1. Fe2GeO5 (space group P42/mbc): HSE06 energy of formation -1.66 eV per atom
2. Ti4Ta4W3 (space group C2/m): r²SCAN energy of formation -0.01 eV per atom
3. HfNiZn2 (space group F-43m): RPA@r²SCAN energy of formation -0.25 eV per atom
4. InSb3Se6 (space group P21/m): r²SCAN+rVV10 energy of formation -0.38 eV per atom
5. NiCu2Al4 (space group Cmmm): BEEF-vdW energy of formation -0.30 eV per atom
6. elpasolite Cs2NaLuBr6 (space group Fm-3m): GGA-PBEsol energy of formation -1.95 eV per atom
7. K2InPuF8 (space group I-4m2): r²SCAN energy of formation -3.32 eV per atom
8. Pd3InSn2Sb6 (space group R-3): MACE-MPA-0 (machine-learned potential) energy of formation -0.23 eV per atom
9. CaMnRuGe2 (space group I-4m2): PET-OMat-S (machine-learned potential) energy of formation -0.44 eV per atom
10. Rb5CuO2Te (space group P4/mmm): r²SCAN+rVV10 energy of formation -1.20 eV per atom
11. IrNiCu (space group I4mm): AM05 energy of formation 0.11 eV per atom
12. Au4Al3 (space group I4/mmm): r²SCAN energy of formation -0.36 eV per atom
13. LaYO2 (space group R-3m): r²SCAN energy of formation -3.07 eV per atom
14. PtVO4 (space group I41md): r²SCAN energy of formation -1.65 eV per atom
15. AgSnSb (space group F-43m): vdW-DF-cx energy of formation 0.08 eV per atom
16. H (space group Pa-3): r²SCAN+rVV10 energy of formation -0.01 eV per atom
17. Rh2Pt3 (space group I4/mmm): r²SCAN+SOC (remark: doubtful: it includes the strain energy of another functional's geometry) energy of formation -0.02 eV per atom
18. Cu3InAlBi3 (space group P1): r²SCAN+rVV10 energy of formation -0.07 eV per atom
19. HfRh2Ni (space group P4/mmm): r²SCAN+rVV10 energy of formation -0.69 eV per atom
20. SnTi2Te6 (space group P-31m): vdW-DF3-opt1 energy of formation -0.48 eV per atom
21. Au2MnGeS4 (space group I-4): HSE06 energy of formation -0.38 eV per atom
22. PrSiP3 (space group Pna21): r²SCAN energy of formation -0.82 eV per atom
23. SrMgCu2 (space group P4/mmm): HSE06 (remark: doubtful: it includes the strain energy of another functional's geometry) energy of formation 0.02 eV per atom
24. Ca2Pt3Sb (space group R-3m): r²SCAN energy of formation -0.97 eV per atom
25. In2PBi (space group I-42d): r²SCAN energy of formation -0.19 eV per atom
26. BaAg2Bi2 (space group P4/nmm): r²SCAN+rVV10 energy of formation -0.47 eV per atom
27. Ag2In (space group Fd-3m): MS-PBEl energy of formation 0.02 eV per atom
28. K3SrO (space group Cmcm): r²SCAN energy of formation -1.10 eV per atom
29. Y2TiO5 (space group C2/m), no spin: r²SCAN energy of formation -3.73 eV per atom
30. LaRhAuSi (space group Cmcm): GGA-PBEsol energy of formation -1.01 eV per atom
31. ordered Cd0.6Hg0.4S0.2Se0.8 (space group R3m): PET-OMAD-S (machine-learned potential) energy of formation -0.43 eV per atom
32. Bi4Sb3Te (space group P-3m1): r²SCAN+rVV10 energy of formation -0.06 eV per atom